Simulation summary

C10H8ClN3O4 [P-1] by r2SCAN+rVV10 → C 2p orbital occupancy per atom 2.5, occupied C 2p band centre relative to the VBM -5.30 eV, H 1s orbital occupancy per atom 0.7, occupied H 1s band centre relative to the VBM -5.44 eV, O 2p orbital occupancy per atom 4.4, occupied O 2p band centre relative to the VBM -3.60 eV
Rb2(AsF6)F2 [C2/m] by r2SCAN meta-GGA → Rb 4p orbital occupancy per atom 6.0, occupied Rb 4p band centre relative to the VBM -7.18 eV, As 4s orbital occupancy per atom 0.6, occupied As 4s band centre relative to the VBM -9.83 eV, As 4p orbital occupancy per atom 0.9, occupied As 4p band centre relative to the VBM -5.91 eV
Zr3Pt12Al [P4/mmm] by r2SCAN meta-GGA → Zr 4d orbital occupancy per atom 2.9, Zr 4d-band center vs. E_F (occupied states) -3.93 eV, Pt 5d orbital occupancy per atom 9.0, Pt 5d-band center vs. E_F (occupied states) -3.72 eV, Al 3p orbital occupancy per atom 2.1, Al 3p-band center vs. E_F (occupied states) -5.04 eV
V12AlGe3 [Pmmm] by r2SCAN meta-GGA → V 3d orbital occupancy per atom 4.0, V 3d-band center vs. E_F (occupied states) -1.50 eV, Al 3p orbital occupancy per atom 2.6, Al 3p-band center vs. E_F (occupied states) -2.60 eV, Ge 4s orbital occupancy per atom 1.3, Ge 4s-band center vs. E_F (occupied states) -9.63 eV
La5Cu2Bi [I4/mcm] by r2SCAN meta-GGA → La 5d orbital occupancy per atom 2.3, La 5d-band center vs. E_F (occupied states) -1.45 eV, La 4f orbital occupancy per atom 0.1, La 4f-band center vs. E_F (occupied states) -1.28 eV, Cu 3d orbital occupancy per atom 9.7, Cu 3d-band center vs. E_F (occupied states) -3.10 eV
Na2Dy2B2TeO10 [P21/c] by r2SCAN meta-GGA → Te 5p orbital occupancy per atom 1.3, occupied Te 5p band centre relative to the VBM -5.47 eV, O 2p orbital occupancy per atom 5.0, occupied O 2p band centre relative to the VBM -2.29 eV
Nb12RhSn3 [Pmmm] by r2SCAN meta-GGA → Nb 4d orbital occupancy per atom 4.3, Nb 4d-band center vs. E_F (occupied states) -1.99 eV, Rh 4d orbital occupancy per atom 8.1, Rh 4d-band center vs. E_F (occupied states) -3.20 eV, Sn 5s orbital occupancy per atom 1.2, Sn 5s-band center vs. E_F (occupied states) -8.50 eV
Sr2PdCu2 [C2/m] by r2SCAN meta-GGA → Pd 4d orbital occupancy per atom 9.7, Pd 4d-band center vs. E_F (occupied states) -2.85 eV, Cu 3d orbital occupancy per atom 9.9, Cu 3d-band center vs. E_F (occupied states) -2.73 eV
SrAl2Te4 [Cccm] by r2SCAN+rVV10 → Al 3p orbital occupancy per atom 1.8, Te 5s orbital occupancy per atom 1.7, occupied Te 5s band centre relative to the VBM -10.41 eV, Te 5p orbital occupancy per atom 4.6, occupied Te 5p band centre relative to the VBM -1.85 eV
Sn3Sb4 [R-3m] by r2SCAN+rVV10 → Sb 5p orbital occupancy per atom 3.3, Sb 5p-band center vs. E_F (occupied states) -3.29 eV
AcBi3S6 [P21/m] by r2SCAN+rVV10 → Bi 6s orbital occupancy per atom 2.0, occupied Bi 6s band centre relative to the VBM -9.83 eV, Bi 6p orbital occupancy per atom 2.1, Ac 6d orbital occupancy per atom 1.8, Ac 5f orbital occupancy per atom 0.5, occupied Ac 5f band centre relative to the VBM -2.88 eV
In2GaAlS6 [C2/c] by r2SCAN meta-GGA → In 5s orbital occupancy per atom 0.9, occupied In 5s band centre relative to the VBM -5.74 eV, In 5p orbital occupancy per atom 1.5, Ga 4s orbital occupancy per atom 0.9, occupied Ga 4s band centre relative to the VBM -7.36 eV, Ga 4p orbital occupancy per atom 1.6